Computed values

| crystal | space group | case | theory | remark | result |
|---|---|---|---|---|---|
| olivine-type Mn2Se4Sn | - | - | r2SCAN+rVV10 | - | average Bader charge of Mn 1.19 e; average Bader charge of Sn 1.28 e; average Bader charge of Se -0.91 e |
| CeCm4O10 | I4/mmm | - | r2SCAN meta-GGA | - | occupation number n_5f per Cm atom 6.8; centroid of the occupied Cm 5f PDOS (E_F = 0) -1.95 eV; O 2p electron count per atom (filled states) 4.7; band center ε_2p − E_F of occupied O states -2.66 eV |
| TaCuNiPd | Pmm2 | 2 + 2 superlattice | DFT (PBEsol) | - | electronic density of states near the Fermi level (within about 0.4 eV) 0.583 states/eV per atom |
| trigonal As4B3ReSi | P3m1, trigonal | - | HSE06 hybrid DFT | - | theoretical lowest direct bandgap 0.88 eV |
| Ag2MnSiSe4 | Pmn21 | - | r2SCAN+rVV10 | - | a-axis hole mass m_h,a 0.46 m_0; b-axis hole mass m_h,b 2.8 m_0; hole effective mass along c 2.8 m_0 |
| tetragonal Cu5Mo(110) | P4/mmm, tetragonal | 3.6 Å slab | HSE12s | - | work function φ 4.38 eV |
| orthorhombic Ni3Pd3Sn2 | Pmm2, orthorhombic | superlattice period 1 + 1 | mBEEF | - | theoretical band gap 0.00 eV |
| rhombohedral Ca3MoO6 | R-3, rhombohedral | p-type transport | r2SCAN + spin-orbit coupling | The holes are so heavy that they may hop rather than move in bands, which the calculation assumes | maximum PF/τ at room temperature 16 ×10¹⁰ W/(m K² s); maximum PF/τ at 600 K 21 ×10¹⁰ W/(m K² s); maximum PF/τ at 900 K 21 ×10¹⁰ W/(m K² s) |
| Ca2AgGa3Al4 | P-4m2 | - | r2SCAN meta-GGA | - | modulus of rigidity (G) 37.0 GPa; E-modulus 93.8 GPa; Poisson ratio 0.27; D_calc 4.20 g/cm3; bulk modulus 66.6 GPa; A^U 0.38 |
| triclinic CuFO3Sb | P-1, triclinic | - | r2SCAN meta-GGA | - | maximum phonon wavenumber 856 1/cm; highest zone-centre LO frequency 856 1/cm; phonon band center 354 1/cm; Debye temp. (from avg. phonon frequency) 679 K; largest gap in the phonon spectrum 41 1/cm; energy of zero-point lattice vibrations 65.8 meV per atom |
| monoclinic Ca2MnO6Ti | P2_1/c, monoclinic | - | r2SCAN+U | without scattering by spins | lattice thermal conductivity along the a axis at room temperature from the Boltzmann transport equation with r2SCAN+U 6.92 W/mK; b-axis κ_L at room temperature from the phonon BTE with r2SCAN+U 6.76 W/mK; phonon thermal conductivity in the c direction at room temperature from the BTE with r2SCAN+U force constants 7.21 W/mK; r2SCAN+U Boltzmann-transport lattice thermal conductivity κ_l along the highest-κ direction at room temperature 7.53 W/mK; average κ_L at room temperature without isotope scattering (r2SCAN+U, phonon BTE) 7.09 W/mK |
| monoclinic Cl4Cs2F2Tc | C2/m, monoclinic | - | r2SCAN+rVV10 | - | E_form -2.12 eV per atom |